AlAuBr3Cl (space group P1) was studied in PET-OMAD-S+D3(BJ) (machine-learned potential), where its unit cell volume equals 166.8 Å³, its number of atoms in the cell equals 6 and its volume per atom equals 27.81 Å³.
Mn4ScTi (space group P4/mmm) was studied in SOGGA, where its unit cell volume (Z = 1) equals 76.29 Å³.
Within r2SCAN+rVV10, C16H12ClFO3S (space group P-1) is found to have a unit cell volume of 692.9 Å³ and a number of atoms in the cell of 68.
CoCu2F6Ni (space group R-3) was studied in PBE+U, where its unit cell volume (hexagonal axes, 30 atoms) equals 355.8 Å³ and its volume per atom equals 11.86 Å³.
AlCuSTe (space group Cc) was studied in HSE06, where its unit cell volume (16 atoms) equals 363.0 Å³.
AsClSe (space group R3m) was studied in PBEsol+D3(BJ), where its unit cell volume (hexagonal axes) equals 202.1 Å³ and its number of formula units Z equals 3.
Within PET-OMAD-S (machine-learned potential), Al2CuSe4 (space group I-42m) is found to have a unit cell volume (Z = 2) of 315.0 Å³ and a volume per atom of 22.50 Å³.
Zr4CN3 (space group Pm-3m) was studied in PBEsol, where its unit cell volume (8 atoms) equals 96.35 Å³.
MnV2Te3 (space group P-3m1) was studied in r²SCAN, where its unit cell volume (6 atoms) equals 144.5 Å³.
Within r²SCAN, CaC2-type BaO2 is found to have a unit cell volume (Z = 2) of 99.52 Å³ and a volume per atom of 16.59 Å³.
Within SOGGA11, AlAu8Zn2 (space group C2/m) is found to have a unit cell volume (Z = 2) of 367.7 Å³ and a volume per atom of 16.71 Å³.
Within r2SCAN+rVV10, Ca(OH)2 (space group R-3m) is found to have a unit cell volume (hexagonal axes) of 168.3 Å³ and a number of atoms in the cell of 15.
PbSSrTe (space group R3m) was studied in r²SCAN, where its unit cell volume (hexagonal axes, 12 atoms) equals 380.8 Å³ and its volume per atom equals 31.73 Å³.
Within PBE, NiV2 (space group Fm-3m) is found to have a unit cell volume (12 atoms) of 174.4 Å³.
ClNaO4 (space group P4_2/nmc) was studied in MACE-MPA-0 (machine-learned potential), where its unit cell volume (12 atoms) equals 177.7 Å³.
Within PET-OMat-S+D3(BJ) (machine-learned potential), AlAs4B3 (space group P-6m2) is found to have a unit cell volume (8 atoms) of 164.4 Å³.